With r2SCAN meta-GGA, we obtain for Nb2VW8 in C2/m, no. 12 a plasma frequency of 6.25 eV, an rms band velocity at the Fermi level of 7.71 ×10⁵ m/s, an electrical resistivity times electron MFP of 10.4 ×10⁻¹⁶ Ω m², a minimum unscreened plasma frequency of 5.81 eV, a ħω_p (max) of 6.66 eV and a product of resistivity and electron mean free path along the most favourable axis of 9.17 ×10⁻¹⁶ Ω m².
Calculations on Sc3Y2GaN6 in P3m1 with r2SCAN meta-GGA yield a volumetric mass density of 4.477 g/cm³, a mean NN distance of 2.135 Å, a unit cell dimension a of 3.824 Å, a lattice parameter c of 13.66 Å and an average Y-site bond length (4 nearest neighbors) of 2.249 Å.